We ran DFT (r2SCAN) on rhombohedral Ga₂Ir₇Sr₃ [#166] and found that its imaginary part of the interband dielectric function at 3 eV is 11 and its imaginary part of the interband dielectric function at 5 eV is 6.4.

We ran DFT (r2SCAN) on TaNiRhPd [Pmmm] and found that its imaginary part of the interband dielectric function at 3 eV is 32 and its imaginary part of the interband dielectric function at 5 eV is 7.5.

We ran DFT (r2SCAN) on tetragonal Ga₄Pd₃MgCa₂ [#115] and found that its imaginary part of the interband dielectric function at 3 eV is 3.8 and its imaginary part of the interband dielectric function at 5 eV is 4.9.

When Li8AuCd3 [Cm] is calculated with DFT (r2SCAN), the imaginary part of the interband dielectric function at 0.5 eV is 62, the imaginary part of the interband dielectric function at 0.75 eV is 37, the imaginary part of the interband dielectric function at 1 eV is 30, the imaginary part of the interband dielectric function at 1.25 eV is 14, the imaginary part of the interband dielectric function at 1.5 eV is 7.7 and the imaginary part of the interband dielectric function at 2 eV is 3.5.

We ran DFT (r2SCAN) on hexagonal AlAuCu₆ [#187] and found that its imaginary part of the interband dielectric function at 3 eV is 6.7 and its imaginary part of the interband dielectric function at 5 eV is 5.9.

When orthorhombic Zn₂Au₃Cu [#65] is calculated with DFT (r2SCAN), the imaginary part of the interband dielectric function at 3 eV is 9.9 and the imaginary part of the interband dielectric function at 5 eV is 4.8.

When rhombohedral Cu₃Pt₂Lu [#160] is calculated with DFT (r2SCAN), the imaginary part of the interband dielectric function at 0.5 eV is 22, the imaginary part of the interband dielectric function at 0.75 eV is 65, the imaginary part of the interband dielectric function at 1 eV is 54, the imaginary part of the interband dielectric function at 1.25 eV is 43, the imaginary part of the interband dielectric function at 1.5 eV is 34 and the imaginary part of the interband dielectric function at 2 eV is 24.

When tetragonal RuPrGe [#129] is calculated with DFT (r2SCAN), the imaginary part of the interband dielectric function at 0.5 eV is 48, the imaginary part of the interband dielectric function at 0.75 eV is 21, the imaginary part of the interband dielectric function at 1 eV is 20, the imaginary part of the interband dielectric function at 1.25 eV is 20, the imaginary part of the interband dielectric function at 1.5 eV is 15 and the imaginary part of the interband dielectric function at 2 eV is 17.